Simulation summary

Task: estimate the PBEsol+SOC result for CdHgSeTe [Pmm2].
Answer: conventional cell volume 125.5 Å³ and number of atoms in the cell 4

Task: estimate the PET-OMat-S (machine-learned potential) result for MgMn3SSe3 [P3m1].
Answer: conventional cell volume (8 atoms) 202.9 Å³

Q: What does WC give for In4GaSb4As [I-4m2]?
A: The conventional cell volume is 653.1 Å³ and the number of atoms in the cell is 20.

Task: estimate the DFT (PBEsol) result for corundum-type Ti2O3.
Answer: conventional cell volume (hexagonal axes, 30 atoms) 306.1 Å³

Task: estimate the DFT (PBE) result for ZrWC [P3m1].
Answer: conventional cell volume (Z = 1) 43.52 Å³

Q: What does DFT (PBEsol) give for MgHf2In3 [Cmmm]?
A: The conventional cell volume is 250.3 Å³ and the number of atoms in the cell is 12.

Task: estimate the r2SCAN meta-GGA result for Ti3V2N5 [Immm].
Answer: conventional cell volume (Z = 2) 183.6 Å³

Task: estimate the MACE-MPA-0 (machine-learned potential) result for K2B2ZrO6 [R-3m].
Answer: conventional cell volume (hexagonal axes) 452.4 Å³, number of formula units Z 3 and volume per atom 13.71 Å³

Task: estimate the r2SCAN meta-GGA result for Rb4CdP2 [R-3m].
Answer: conventional cell volume (hexagonal axes, Z = 3) 853.1 Å³

Q: What does DFT (PBE) give for InGa3Te4 [I422]?
A: The conventional cell volume is 474.3 Å³, the number of formula units Z is 2 and the volume per atom is 29.64 Å³.

Q: What does DFT (PBEsol) give for Mg3Co5O8 [P3m1] (remark: not the ground state)?
A: The conventional cell volume is 182.2 Å³ and the number of atoms in the cell is 16.

Q: What does DFT (PBEsol) give for NbSn3S5Se3 [Cm]?
A: The conventional cell volume is 574.4 Å³, the number of atoms in the cell is 24 and the volume per atom is 23.93 Å³.

Task: estimate the PBE+D3(BJ) result for LiLaTiO4 [P4/nmm].
Answer: conventional cell volume 170.1 Å³ and number of atoms in the cell 14

Q: What does GFN1-xTB (tight binding) give for ordered InP0.5As0.5 [P3m1]?
A: The conventional cell volume is 218.1 Å³ and the number of atoms in the cell is 8.

Task: estimate the r2SCAN meta-GGA result for La3Mg7Ir4 [C2/m].
Answer: conventional cell volume 602.0 Å³, number of atoms in the cell 28 and volume per atom 21.50 Å³

Q: What does HSE12 give for L21 MnRh2Sn?
A: The conventional cell volume is 244.6 Å³ and the number of atoms in the cell is 16.

Q: What does DFT (PBEsol) give for NaLaSn2O6 [P4/mmm]?
A: The conventional cell volume (Z = 1) is 132.1 Å³.

Q: What does optB88-vdW give for RbLi2AsBr6 [R-3]?
A: The conventional cell volume (hexagonal axes) is 926.6 Å³ and the number of formula units Z is 3.

Task: estimate the r2SCAN meta-GGA result for Ta6MnFe5 [Immm].
Answer: conventional cell volume (24 atoms) 343.2 Å³ and volume per atom 14.30 Å³

Task: estimate the DFT (PBEsol) result for Na4Ca4AsP3 [P-43m].
Answer: conventional cell volume 307.8 Å³ and number of formula units Z 1

Task: estimate the r2SCAN+rVV10 result for TiSn3O5 [I4/mmm].
Answer: conventional cell volume (36 atoms) 602.6 Å³

Task: estimate the r2SCAN+SOC result for NbCuZn2 [P4/mmm].
Answer: conventional cell volume (4 atoms) 56.62 Å³

Task: estimate the DFT (PBEsol) result for SrRh6Sn3Bi [P-6m2].
Answer: conventional cell volume (11 atoms) 204.3 Å³

Task: estimate the r2SCAN meta-GGA result for ScFeO3 [Amm2] (remark: not the ground state).
Answer: conventional cell volume 128.6 Å³, number of atoms in the cell 10 and volume per atom 12.86 Å³